CaLi2Si (space group F-43m, #216); r²SCAN; unit-cell volume (Z = 4) 318.3 Å³
MoNbW2Ti4Si8 (space group Amm2, #38); PET-OMAD-S (machine-learned potential); unit-cell volume 465.7 Å³; number of formula units Z 2
Bi4La3Li3 (space group I-43d, #220); r²SCAN; unit-cell volume (40 atoms) 1080 Å³; volume per atom 26.99 Å³
CaCu3Os4O12 (space group Im-3); GGA-PBE; unit-cell volume (Z = 2) 428.3 Å³
InAu4Ag5 (space group C2/m, #12); r²SCAN; unit-cell volume 355.4 Å³; number of formula units Z 2
strontium peroxide (space group C2/c, #15); r²SCAN; unit-cell volume (Z = 4) 179.8 Å³
SnLiAs (space group P63mc, #186); r²SCAN; unit-cell volume (Z = 2) 142.1 Å³
SnNaN (space group P63mc, #186); r²SCAN; unit-cell volume (Z = 2) 104.6 Å³
VTiF6 (space group P312, #149); r²SCAN+U; unit-cell volume 98.72 Å³; number of atoms in the cell 8
TaSc2BC (space group C2, #5); HSEsol; unit-cell volume (Z = 4) 301.3 Å³; volume per atom 15.06 Å³
Pt2ZrS2Se4 (space group P3m1, #156); SCAN+rVV10; unit-cell volume 194.5 Å³; number of formula units Z 1
Ga4NP2Sb (space group P3m1); MACE-MPA-0 (machine-learned potential); unit-cell volume (Z = 1) 163.0 Å³; volume per atom 20.38 Å³
PtFeMo2 (space group P4/mmm, #123); r²SCAN; unit-cell volume 57.08 Å³; number of atoms in the cell 4
NiPd3Au3Al (space group C2/c); GGA-PBEsol; unit-cell volume (32 atoms) 474.2 Å³
InGdBa35Ge15O4 (space group Pm, #6); r²SCAN; unit-cell volume 2031 Å³; number of formula units Z 1; volume per atom 36.26 Å³
In5S7 (space group C2/m, #12); r²SCAN; unit-cell volume 548.6 Å³; number of atoms in the cell 24
lanthanum nickel carbide (space group Amm2, #38); vdW-DF3-opt2; unit-cell volume (Z = 2) 109.9 Å³; volume per atom 13.74 Å³
LuYO3 (space group Pm-3m, #221); GGA-PBE; unit-cell volume (5 atoms) 73.02 Å³; volume per atom 14.60 Å³
sphalerite-type cadmium telluride; r²SCAN+D3(BJ); unit-cell volume 277.5 Å³; number of atoms in the cell 8
CuAgSrSi2 (space group F222, #22); HSE; unit-cell volume (Z = 4) 379.5 Å³
CaCo2P2 (space group P4/nmm); SevenNet-l3i5 (machine-learned potential); unit-cell volume (10 atoms) 137.7 Å³; volume per atom 13.77 Å³
Hf3Ge3N8 (space group Imm2, #44); PET-OMat-S+D3(BJ) (machine-learned potential); unit-cell volume 334.3 Å³; number of formula units Z 2
CsCl-type ZnY; GGA-PBE; unit-cell volume 45.71 Å³; number of atoms in the cell 2
titanium tin carbide (space group R3m, #160); r²SCAN; unit-cell volume (hexagonal axes) 178.9 Å³; number of formula units Z 3